Computed values

| formula | space group | functional | remark | result |
|---|---|---|---|---|
| LaSc3O6 | P63/m | DFT (r2SCAN) | - | density 4.51 g/cm³; energy above competing phases 91 meV/atom; cohesive energy 7.06 eV/atom |
| barium gallate | Fd3̄m, no. 227 | DFT (r2SCAN) | - | density 6.024 g/cm³; mean distance to the nearest neighbour 2.110 Å; lattice constant a 9.092 Å; mean distance from Ba to its 4 nearest neighbours 2.370 Å |
| HfTiMn₄ | R3m, no. 160 | DFT (r2SCAN) | - | density 8.31 g/cm³; cohesive energy 4.12 eV/atom; states at Fermi level 0.63 per eV per atom |
| BaFeSn | Pmma, no. 51 | DFT (r2SCAN) | - | density 5.73 g/cm³; energy above competing phases 151 meV/atom; cohesive energy 3.73 eV/atom; states at Fermi level 0.42 per eV per atom |
| AlGeTe | R-3m | r²SCAN+rVV10 | - | density 4.46 g/cm³; energy above competing phases -36 meV/atom; cohesive energy 3.76 eV/atom |
| NbNOF₆ | I2₁3, no. 199 | r²SCAN+rVV10 | - | density 3.23 g/cm³; cohesive energy 4.67 eV/atom |
| Ta₆SiC₃ | P2₁/m, no. 11 | DFT (r2SCAN) | - | density 14.09 g/cm³; energy above competing phases 187 meV/atom; cohesive energy 8.04 eV/atom; states at Fermi level 0.37 per eV per atom |
| Nb₃B₄Se | P6̄m2, no. 187 | DFT (r2SCAN) | - | density 7.40 g/cm³; energy above competing phases 127 meV/atom; cohesive energy 6.55 eV/atom; states at Fermi level 0.39 per eV per atom |
| LaPd5P2 | Immm | DFT (r2SCAN) | elastically unstable | density 8.99 g/cm³ |
| fergusonite neodymium niobate | - | DFT (r2SCAN) | - | density 6.22 g/cm³; energy above competing phases -94 meV/atom |
| Cr₄Pd | I4/m, no. 87 | optB86b-vdW | - | density 8.32 g/cm³; energy above competing phases 172 meV/atom; states at Fermi level 0.89 per eV per atom |
| Cr3Sn4Sb3O20 | Cmm2 | DFT (r2SCAN) | - | density 6.44 g/cm³; energy above competing phases 6 meV/atom; cohesive energy 4.85 eV/atom |
| FeHf₄S₈ | F4̄3m, no. 216 | r²SCAN+rVV10 | - | density 6.23 g/cm³; energy above competing phases 72 meV/atom; cohesive energy 5.92 eV/atom; states at Fermi level 0.43 per eV per atom |
| ZrPdGa2 | Cmcm | DFT (r2SCAN) | - | density 8.37 g/cm³; energy above competing phases 11 meV/atom; cohesive energy 4.58 eV/atom; states at Fermi level 0.47 per eV per atom |
| Ti₃Si₄Ge₂ | C2, no. 5 | DFT (r2SCAN) | - | density 5.070 g/cm³; mean distance to the nearest neighbour 2.585 Å; lattice constant a 4.780 Å; lattice constant b 8.275 Å; lattice constant c 6.643 Å; β of the conventional cell 90.02 ° |
| NiSnF₆·6H₂O | R3̄, no. 148 | r²SCAN+U+rVV10 | - | density 2.53 g/cm³ |
| Y₂Si | I4/mmm, no. 139 | DFT (r2SCAN) | - | density 4.50 g/cm³; energy above competing phases 83 meV/atom; cohesive energy 4.92 eV/atom; states at Fermi level 0.69 per eV per atom |
| NiGeSb | Pbca, no. 61 | r²SCAN+rVV10 | - | density 7.92 g/cm³; energy above competing phases 36 meV/atom; cohesive energy 4.07 eV/atom; states at Fermi level 0.18 per eV per atom |
| HfGe₇O₁₆ | Fmmm, no. 69 | DFT (r2SCAN) | - | density 6.71 g/cm³; energy above competing phases 57 meV/atom; cohesive energy 5.30 eV/atom |
| Sr2Pt3ZnGa4 | P-4m2 | DFT (r2SCAN) | - | density 9.23 g/cm³ |
| NaIn₂Ga | P4/mmm, no. 123 | r²SCAN+rVV10 | - | density 5.95 g/cm³; energy above competing phases 107 meV/atom; cohesive energy 2.44 eV/atom; states at Fermi level 0.41 per eV per atom |
| ZnGa₃SnN₅ | P2₁, no. 4 | DFT (r2SCAN) | - | density 6.32 g/cm³; energy above competing phases 12 meV/atom; cohesive energy 4.14 eV/atom |
| amorphous Ga₀.₉₁Ge₀.₀₉O₁.₅₄ | - | r²SCAN+rVV10 | a learned potential made the glass | density 5.223 g/cm³; Young's modulus 119.357 GPa; mean coordination of the cations 4.641; mean bond length 1.891 Å; formation energy -1.974 eV/atom |
| SrLaTiO4 | Aem2 | r²SCAN+U | - | density 5.72 g/cm³ |